DFT results

compound & space group & functional & result \\
\hline
HfBH & Cmcm & r²SCAN & cell volume V 113.3 Å³; number of atoms in the cell 12 \\
In$_2$AlP$_3$ & Imm2 & HSE06 & conventional cell volume 285.4 Å³; number of atoms in the cell 12 \\
Hf$_2$VSe$_3$Te$_3$ & Cm & rVV10 & unit-cell volume 490.0 Å³; number of atoms in the cell 18 \\
Ag$_2$In$_2$Te$_3$S & C2 & r2SCAN+rVV10 & unit cell volume 493.1 Å³; number of formula units Z 2 \\